Simulation summary

Within PBEsol, CdHgZn2Se4 [P-42m] is found to have a cell volume V of 202.0 Å³, a number of formula units Z of 1 and a volume per atom of 25.24 Å³. TaNbPt10 [C2/m] was studied in optPBE-vdW, where its cell volume V equals 386.2 Å³ and its number of formula units Z equals 2. Si2N2O [Imm2] was studied in r²SCAN, where its cell volume V (10 atoms) equals 119.7 Å³. Within PBEsol, CsAsBr4 [Cmmm] is found to have a cell volume V (Z = 2) of 474.3 Å³. Within PET-OMat-S (machine-learned potential), Au7Li [I4/mmm] is found to have a cell volume V (Z = 2) of 278.3 Å³. Al2InB3N6 [Cm] was studied in PBEsol, where its cell volume V (Z = 2) equals 234.3 Å³. In4NAs2P [P3m1] was studied in r²SCAN+SOC, where its cell volume V (Z = 1) equals 194.7 Å³ and its volume per atom equals 24.34 Å³. wurtzite AlP was studied in AM05, where its cell volume V equals 81.82 Å³ and its number of atoms in the cell equals 4.